First-principles data

Ti4Ba2O9F2 [C2/m], small electron polaron by r2SCAN → polaron self-trapping energy 0.30 eV, level position below the CBM 1.10 eV, lattice distortion energy 0.80 eV
scandium carbodiimide [R-3c], hole self-trapping by r2SCAN → polaron self-trapping energy 0.42 eV, trap level above the valence band edge 1.06 eV, lattice distortion energy 0.64 eV
V2Bi4O11 [Cm], hole self-trapping by r2SCAN (remark: The perfect crystal gains by a distortion that a defect or a carrier set off in another calculation, so it is probably unstable at 0 K, and these numbers are for the undistorted form) → polaron self-trapping energy 0.38 eV, trap level above the valence band edge 1.71 eV, lattice distortion energy 1.31 eV
SnAg2Se2S [Cmc21], hole self-trapping by r²SCAN+rVV10 (remark: no self-trapped carrier was found) → polaron self-trapping energy 0.00 eV
CaSb10O10S6 [C2/c], self-trapped hole by r2SCAN (remark: The perfect crystal gains by a distortion that a defect or a carrier set off in another calculation, so it is probably unstable at 0 K, and these numbers are for the undistorted form) → polaron self-trapping energy 0.12 eV, trap level above the valence band edge 0.82 eV, lattice distortion energy 0.70 eV, hopping energy barrier E_hop 0.12 eV
neodymium gallium borate [R32], hole self-trapping by r2SCAN → polaron self-trapping energy 0.93 eV, trap level above the valence band edge 2.41 eV, lattice distortion energy 1.48 eV, hopping energy barrier E_hop 0.39 eV
silver indium sulfide [Pna21], hole self-trapping by r2SCAN (remark: no self-trapped carrier was found) → polaron self-trapping energy 0.00 eV
magnesium orthoborate [Pnnm], small electron polaron by r2SCAN (remark: the carrier may be free) → polaron self-trapping energy 1.39 eV, level position below the CBM 4.31 eV, lattice distortion energy 2.92 eV
stibioclaudetite (SbAsO3), small electron polaron by r²SCAN+rVV10 → polaron self-trapping energy 0.26 eV, level position below the CBM 1.97 eV, lattice distortion energy 1.71 eV
zinc hexafluorotitanate [R-3], hole self-trapping by r2SCAN → polaron self-trapping energy 1.22 eV, trap level above the valence band edge 2.66 eV, lattice distortion energy 1.44 eV, hopping energy barrier E_hop 0.53 eV